Calculated properties

Q: What does r2SCAN meta-GGA give for chalcopyrite AgAlSe2 (I-42d)?
A: The average static dielectric constant is 8.5, the mean energy ⟨ħω⟩ of the polar phonon modes is 31 meV and the average phonon energy ⟨ħω⟩ is 21 meV.